Computed values

[PBEsol+DMFT] Ni2Si in Fm-3m: electronic specific-heat coefficient γ = 6.786 mJ/(mol K²)
[PET-OMAD-S (machine-learned potential)] NaInO2 in R-3m: S at 298.15 K = 89.28 J/(mol K)
[r2SCAN] TaNi2P2 in P-3m1: energy above the ground-state hull = 38 meV per atom, cohesive energy (E_coh) = 5.49 eV atom⁻¹, density of states at the Fermi energy = 0.50 per eV per atom, Sommerfeld constant without mass enhancement = 5.95 mJ/(mol K²), volumetric mass density = 8.93 g/cm^3, ΔEf with SOC = -0.682 eV atom⁻¹
[r2SCAN] Ba3Pt4Sn4 in I-43m: energy above the ground-state hull = 98 meV per atom, cohesive energy (E_coh) = 4.63 eV atom⁻¹, density of states at the Fermi energy = 0.74 per eV per atom, Sommerfeld constant without mass enhancement = 19.1 mJ/(mol K²), volumetric mass density = 9.18 g/cm^3, ΔEf with SOC = -0.798 eV atom⁻¹
[r2SCAN] CaGa2O4 in Fd-3m: vibrational contribution to the entropy at 50 K = 6.3 J/(mol K), vibrational contribution to the entropy at 100 K = 28.0 J/(mol K), vibrational contribution to the entropy at 200 K = 83.3 J/(mol K), vibrational contribution to the entropy at 298 K = 131.6 J/(mol K), vibrational contribution to the entropy at 600 K = 238.0 J/(mol K), vibrational contribution to the entropy at 1000 K = 323.4 J/(mol K)
[PBEsol+DMFT] Nb4ZnAlC2 in P-6m2: electronic specific-heat coefficient γ = 9.664 mJ/(mol K²)
[r2SCAN] La5Ag4Zn in P4/mmm: energy above the ground-state hull = 5 meV per atom, cohesive energy (E_coh) = 3.54 eV atom⁻¹, density of states at the Fermi energy = 0.77 per eV per atom, Sommerfeld constant without mass enhancement = 18.2 mJ/(mol K²), volumetric mass density = 7.19 g/cm^3
[PBEsol+DMFT] Ba4NiAgO8 in Cmmm, -2% uniaxial strain along [100]: electronic specific-heat coefficient γ = 3.96 mJ/(mol K²)
[PBEsol+DMFT] Hf2NbSi in P4/mmm, on the lattice of Hf2NbGa: electronic specific-heat coefficient γ = 8.620 mJ/(mol K²)
[r²SCAN+rVV10] dimer-phase Cs3Sb2I9: vibrational contribution to the entropy at 50 K = 258 J/(mol K), vibrational contribution to the entropy at 100 K = 462 J/(mol K), vibrational contribution to the entropy at 200 K = 692 J/(mol K), vibrational contribution to the entropy at 298 K = 829 J/(mol K), vibrational contribution to the entropy at 600 K = 1072 J/(mol K), vibrational contribution to the entropy at 1000 K = 1250 J/(mol K)
[r2SCAN] ScPd4Cu in C2/m: energy above the ground-state hull = 83 meV per atom, cohesive energy (E_coh) = 4.59 eV atom⁻¹, density of states at the Fermi energy = 0.36 per eV per atom, Sommerfeld constant without mass enhancement = 5.04 mJ/(mol K²), volumetric mass density = 9.82 g/cm^3
[r2SCAN] Au2AlSn in P21/m: energy above the ground-state hull = 58 meV per atom, cohesive energy (E_coh) = 3.64 eV atom⁻¹, density of states at the Fermi energy = 0.30 per eV per atom, Sommerfeld constant without mass enhancement = 2.80 mJ/(mol K²), volumetric mass density = 11.56 g/cm^3, ΔEf with SOC = -0.226 eV atom⁻¹
[r2SCAN] TiFe4P2 in P42/mnm: energy above the ground-state hull = 96 meV per atom, cohesive energy (E_coh) = 4.79 eV atom⁻¹, density of states at the Fermi energy = 0.64 per eV per atom, Sommerfeld constant without mass enhancement = 10.57 mJ/(mol K²), volumetric mass density = 6.44 g/cm^3
[r2SCAN] Zr2AgZn in P4/mmm: energy above the ground-state hull = 83 meV per atom, cohesive energy (E_coh) = 4.07 eV atom⁻¹, density of states at the Fermi energy = 0.81 per eV per atom, Sommerfeld constant without mass enhancement = 7.60 mJ/(mol K²), volumetric mass density = 7.75 g/cm^3
[r2SCAN] WCrRuPt in Pmmm: energy above the ground-state hull = 146 meV per atom, cohesive energy (E_coh) = 5.97 eV atom⁻¹, density of states at the Fermi energy = 0.46 per eV per atom, Sommerfeld constant without mass enhancement = 4.40 mJ/(mol K²), volumetric mass density = 15.58 g/cm^3, ΔEf with SOC = -0.104 eV atom⁻¹
[PET-MAD, harmonic, on a structure that the potential relaxed and DFT didn't] Cu6InP3 in Pmm2: edge ratio ν_high/ν_low of the lowest-lying vibrational band gap predicted by an ML potential (1 for a gapless spectrum) = 1, EZP (ML potential) = 33.6 meV per atom, S_vib (298 K, MLIP) = 332 J/(mol K)
[r2SCAN] TiFePd14 in P4/mmm: energy above the ground-state hull = 26 meV per atom, cohesive energy (E_coh) = 4.40 eV atom⁻¹, density of states at the Fermi energy = 0.84 per eV per atom, Sommerfeld constant without mass enhancement = 31.5 mJ/(mol K²), volumetric mass density = 11.2 g/cm^3
[r2SCAN] La2CoGa10 in I4/mmm: energy above the ground-state hull = 0.0 meV per atom, cohesive energy (E_coh) = 3.65 eV atom⁻¹, density of states at the Fermi energy = 0.28 per eV per atom, Sommerfeld constant without mass enhancement = 8.5 mJ/(mol K²), volumetric mass density = 7.00 g/cm^3
[r2SCAN] Cu2ZnSe3 in Cc: energy above the ground-state hull = 44 meV per atom, cohesive energy (E_coh) = 3.18 eV atom⁻¹, density of states at the Fermi energy = 0.66 per eV per atom, Sommerfeld constant without mass enhancement = 9.36 mJ/(mol K²), volumetric mass density = 5.66 g/cm^3
[r2SCAN] La3AgZn8 in R3m: energy above the ground-state hull = 108 meV per atom, cohesive energy (E_coh) = 2.47 eV atom⁻¹, density of states at the Fermi energy = 0.46 per eV per atom, Sommerfeld constant without mass enhancement = 13.1 mJ/(mol K²), volumetric mass density = 7.31 g/cm^3
[a learned potential, harmonic, on a structure that the potential relaxed and DFT didn't] Al2VO5 in Cmcm: edge ratio ν_high/ν_low of the lowest-lying vibrational band gap predicted by an ML potential (1 for a gapless spectrum) = 1, EZP (ML potential) = 86.5 meV per atom, S_vib (298 K, MLIP) = 104.0 J/(mol K)
[PBEsol+DMFT] TiCu2Ga in P4/mmm: electronic specific-heat coefficient γ = 11.948 mJ/(mol K²)
[PBEsol] Ba2ZrNbO6 in Fm-3m: directionally averaged linear coefficient of thermal expansion (CTE) at room temperature = 6.823 10⁻⁶/K, Grüneisen parameter at room temperature = 1.460, heat capacity Cp at room temperature = 209.6 J/(mol K), S at 298.15 K = 234.3 J/(mol K)
[r2SCAN] Ti3AgC in Pm-3m: energy above the ground-state hull = 35 meV per atom, cohesive energy (E_coh) = 5.35 eV atom⁻¹, density of states at the Fermi energy = 0.45 per eV per atom, Sommerfeld constant without mass enhancement = 5.30 mJ/(mol K²), volumetric mass density = 5.97 g/cm^3